cubic HfTiAl4 [F-43m] was studied in DFT-r2SCAN (remark: metallic, and in good metals electrons carry most of the heat), where its B/G ratio equals 1.18, its longitudinal sound velocity equals 6.87 km/s, its shear wave velocity equals 4.33 km/s, its mean sound velocity v_m equals 4.76 km/s, its Debye temp. equals 557 K and its minimum lattice thermal conductivity equals 1.3 W/(m K).
monoclinic Cs3SrPu2O9 [Cm] was studied in DFT-r2SCAN, where its total magnetic moment per atom equals 0.00 μ_B/atom.